When C16H12BrNO3 (P21) is calculated with r2SCAN+rVV10, the electron occupation of the 2p subshell per nitrogen atom is 3.9, the centre of gravity of the occupied N 2p states with respect to the top of the valence band is -5.31 eV, the electron occupation of the 4p subshell per bromine atom is 5.0 and the centre of gravity of the occupied Br 4p states with respect to the top of the valence band is -2.24 eV.
We ran r2SCAN+rVV10 on AuIrF6 (P-1) and found that its electron occupation of the 5d subshell per gold atom is 9.3, its centre of gravity of the occupied Au 5d states with respect to the top of the valence band is -2.35 eV, its electron occupation of the 5d subshell per iridium atom is 6.4, its centre of gravity of the occupied Ir 5d states with respect to the top of the valence band is -3.58 eV, its electron occupation of the 2p subshell per fluorine atom is 5.5 and its centre of gravity of the occupied F 2p states with respect to the top of the valence band is -4.94 eV.
We ran r2SCAN+U+rVV10 on TlCuMn2Cl6 (C2/c) and found that its electron occupation of the 6s subshell per thallium atom is 2.0, its centre of gravity of the occupied Tl 6s states with respect to the top of the valence band is -4.28 eV, its electron occupation of the 6p subshell per thallium atom is 0.8, its electron occupation of the 3d subshell per copper atom is 9.8, its centre of gravity of the occupied Cu 3d states with respect to the top of the valence band is -0.44 eV and its electron occupation of the 3d subshell per manganese atom is 5.2.
When ScFe2Pd8 (C2/m) is calculated with r2SCAN meta-GGA, the electron occupation of the 3d subshell per scandium atom is 1.7, the occupied Sc 3d band centre relative to EF is -2.82 eV, the electron occupation of the 3d subshell per iron atom is 6.4, the occupied Fe 3d band centre relative to EF is -3.91 eV, the electron occupation of the 4d subshell per palladium atom is 9.3 and the occupied Pd 4d band centre relative to EF is -3.00 eV.
We ran r2SCAN meta-GGA on La5Pd2Au5 (C2/m) and found that its electron occupation of the 5d subshell per gold atom is 9.6 and its occupied Au 5d band centre relative to EF is -4.92 eV.
When UO2(NO3)2·6H2O (Cmc21) is calculated with r2SCAN+rVV10, the electron occupation of the 2p subshell per nitrogen atom is 1.8, the centre of gravity of the occupied N 2p states with respect to the top of the valence band is -7.43 eV, the electron occupation of the 1s subshell per hydrogen atom is 0.4, the centre of gravity of the occupied H 1s states with respect to the top of the valence band is -6.07 eV, the electron occupation of the 6d subshell per uranium atom is 1.7 and the centre of gravity of the occupied U 6d states with respect to the top of the valence band is -3.00 eV.
When Au4SnSb (C2/m) is calculated with r2SCAN meta-GGA, the electron occupation of the 5d subshell per gold atom is 9.7, the occupied Au 5d band centre relative to EF is -4.64 eV, the electron occupation of the 5s subshell per tin atom is 1.8, the occupied Sn 5s band centre relative to EF is -6.99 eV, the electron occupation of the 5p subshell per tin atom is 2.6 and the occupied Sn 5p band centre relative to EF is -3.85 eV.
We ran r2SCAN meta-GGA on VCrInC (P-3m1) and found that its electron occupation of the 5p subshell per indium atom is 2.3, its occupied In 5p band centre relative to EF is -3.52 eV, its electron occupation of the 2p subshell per carbon atom is 3.3 and its occupied C 2p band centre relative to EF is -4.53 eV.
When MgAg2Au8 (C2/m) is calculated with r2SCAN meta-GGA, the electron occupation of the 4d subshell per silver atom is 9.9, the occupied Ag 4d band centre relative to EF is -4.58 eV, the electron occupation of the 5d subshell per gold atom is 9.8 and the occupied Au 5d band centre relative to EF is -4.44 eV.
When CsZnVCl6 (C2) is calculated with r2SCAN+U+rVV10, the electron occupation of the 3p subshell per chlorine atom is 5.6 and the centre of gravity of the occupied Cl 3p states with respect to the top of the valence band is -2.30 eV.
When C2H4ClF6OSb (P21/c) is calculated with r2SCAN+rVV10, the electron occupation of the 2p subshell per fluorine atom is 5.6 and the centre of gravity of the occupied F 2p states with respect to the top of the valence band is -1.91 eV.
We ran r2SCAN meta-GGA on BaCoPdSb2 (P4/nmm) and found that its electron occupation of the 5s subshell per antimony atom is 1.7, its occupied Sb 5s band centre relative to EF is -9.57 eV, its electron occupation of the 5p subshell per antimony atom is 3.9 and its occupied Sb 5p band centre relative to EF is -3.10 eV.
When Na2MgRh2O6 (C2/m) is calculated with r2SCAN meta-GGA, the electron occupation of the 4d subshell per rhodium atom is 7.0, the occupied Rh 4d band centre relative to EF is -3.30 eV, the electron occupation of the 2p subshell per oxygen atom is 5.0 and the occupied O 2p band centre relative to EF is -3.51 eV.
When B82-Zr2Al is calculated with r2SCAN meta-GGA, the electron occupation of the 4d subshell per zirconium atom is 3.1, the occupied Zr 4d band centre relative to EF is -1.39 eV, the electron occupation of the 3p subshell per aluminum atom is 2.4 and the occupied Al 3p band centre relative to EF is -1.96 eV.
We ran r2SCAN+U on Ba3Mn2Ge4O14 (C2) and found that its electron occupation of the 4p subshell per germanium atom is 1.0, its centre of gravity of the occupied Ge 4p states with respect to the top of the valence band is -5.08 eV, its electron occupation of the 2p subshell per oxygen atom is 5.1 and its centre of gravity of the occupied O 2p states with respect to the top of the valence band is -3.27 eV.
We ran r2SCAN+rVV10 on C6H9N3O5S (Cc) and found that its electron occupation of the 2p subshell per carbon atom is 2.9, its centre of gravity of the occupied C 2p states with respect to the top of the valence band is -4.30 eV, its electron occupation of the 1s subshell per hydrogen atom is 0.6, its centre of gravity of the occupied H 1s states with respect to the top of the valence band is -6.36 eV, its electron occupation of the 2p subshell per oxygen atom is 4.6 and its centre of gravity of the occupied O 2p states with respect to the top of the valence band is -3.01 eV.
When Cs2LiTiF6 (C2/m) is calculated with r2SCAN+U, the electron occupation of the 5p subshell per cesium atom is 6.0, the centre of gravity of the occupied Cs 5p states with respect to the top of the valence band is -8.68 eV, the electron occupation of the 3d subshell per titanium atom is 2.0, the centre of gravity of the occupied Ti 3d states with respect to the top of the valence band is -3.77 eV, the electron occupation of the 2p subshell per fluorine atom is 5.7 and the centre of gravity of the occupied F 2p states with respect to the top of the valence band is -5.52 eV.
When K3Ac3US8 (R-3m) is calculated with r2SCAN+rVV10, the electron occupation of the 5f subshell per uranium atom is 2.9, the centre of gravity of the occupied U 5f states with respect to the top of the valence band is -0.71 eV, the electron occupation of the 3p subshell per sulfur atom is 4.7 and the centre of gravity of the occupied S 3p states with respect to the top of the valence band is -2.45 eV.
We ran r2SCAN meta-GGA on NaCoIO6 (P312) and found that its electron occupation of the 3d subshell per cobalt atom is 7.0, its centre of gravity of the occupied Co 3d states with respect to the top of the valence band is -2.63 eV, its electron occupation of the 5p subshell per iodine atom is 1.4, its centre of gravity of the occupied I 5p states with respect to the top of the valence band is -6.57 eV, its electron occupation of the 2p subshell per oxygen atom is 4.9 and its centre of gravity of the occupied O 2p states with respect to the top of the valence band is -3.01 eV.
We ran r2SCAN meta-GGA on HfGa2Al8 (Immm) and found that its electron occupation of the 3p subshell per aluminum atom is 2.0 and its occupied Al 3p band centre relative to EF is -4.04 eV.
When Sc3RhInAl2Ge2 (Amm2) is calculated with r2SCAN meta-GGA, the electron occupation of the 3d subshell per scandium atom is 1.9, the occupied Sc 3d band centre relative to EF is -2.31 eV, the electron occupation of the 4d subshell per rhodium atom is 8.4, the occupied Rh 4d band centre relative to EF is -3.19 eV, the electron occupation of the 5s subshell per indium atom is 1.0 and the occupied In 5s band centre relative to EF is -6.96 eV.
When LiLa2AsO6 (C2/m) is calculated with r2SCAN meta-GGA, the electron occupation of the 5d subshell per lanthanum atom is 1.1, the centre of gravity of the occupied La 5d states with respect to the top of the valence band is -2.41 eV, the electron occupation of the 4f subshell per lanthanum atom is 0.2, the centre of gravity of the occupied La 4f states with respect to the top of the valence band is -1.53 eV, the electron occupation of the 4s subshell per arsenic atom is 0.6 and the centre of gravity of the occupied As 4s states with respect to the top of the valence band is -8.55 eV.
We ran r2SCAN+U+rVV10 on AgCoF6 (P-1) and found that its electron occupation of the 4d subshell per silver atom is 8.9, its centre of gravity of the occupied Ag 4d states with respect to the top of the valence band is -3.42 eV, its electron occupation of the 3d subshell per cobalt atom is 6.6, its centre of gravity of the occupied Co 3d states with respect to the top of the valence band is -4.65 eV, its electron occupation of the 2p subshell per fluorine atom is 5.6 and its centre of gravity of the occupied F 2p states with respect to the top of the valence band is -2.90 eV.
We ran r2SCAN meta-GGA on FeCo6Ni (Amm2) and found that its electron occupation of the 3d subshell per iron atom is 6.7, its occupied Fe 3d band centre relative to EF is -3.00 eV, its electron occupation of the 3d subshell per cobalt atom is 7.8, its occupied Co 3d band centre relative to EF is -2.73 eV, its electron occupation of the 3d subshell per nickel atom is 8.8 and its occupied Ni 3d band centre relative to EF is -2.31 eV.